Calculated properties

- Cu-Zn compound Cu₅Zn (No. 38): DFT (r2SCAN) heat of formation 0.0 eV/atom
- CdSiN₂ (No. 33): DFT (r2SCAN) heat of formation -0.7 eV/atom
- Sn₂GeSe₆ (No. 12): rev-vdW-DF2 heat of formation -0.3 eV/atom
- CuW₀.₈₇₅Mo₀.₁₂₅O₄ (No. 2), random solid solution: DFT (r2SCAN) heat of formation -1.8 eV/atom